{"compound": "melt-quenched amorphous Si0.57Ca0.24Ba0.19O1.57", "method": "r²SCAN+rVV10", "remark": "a learned potential made the glass", "Cahill-Watson-Pohl minimum thermal conductivity at T = 300 K [W/m·K]": 0.87, "high-temperature minimum thermal conductivity (Cahill model) [W/m·K]": 0.96, "longitudinal elastic wave speed [km s⁻¹]": 4.99, "transverse sound speed c_T [km s⁻¹]": 2.71}
{"compound": "beta-BaB2O4", "system": "ε_[0001] = -1%, uniaxial", "method": "DFT (PBEsol)", "frequency of the lowest Γ-point optical mode (negative values denote imaginary frequencies) [cm⁻¹]": 57.01, "average high-frequency dielectric constant": 2.893, "orientationally averaged refractive index in the long-wavelength limit": 1.701, "refractive index difference n_e − n_o": -0.134, "observed": "unstrained BaB2O4 (R3c): refractive index 1.67 (single crystal); unstrained BaB2O4 (β, R3c): size of the birefringence 0.113 (single crystal, at 1014 nm)"}
{"compound": "NaBrF2", "space_group": "P6_3/mmc, #194", "system": "under an applied pressure of 8 GPa", "method": "HLE16", "average high-frequency dielectric constant": 2.225, "orientationally averaged refractive index in the long-wavelength limit": 1.492}
{"compound": "TmAgPb", "space_group": "P-62m, #189", "method": "r2SCAN meta-GGA", "elastic modulus c11 [GPa]": 116, "elastic modulus c12 [GPa]": 47.4, "elastic modulus c13 [GPa]": 61.6, "elastic modulus c33 [GPa]": 115, "elastic modulus c44 [GPa]": 43.1}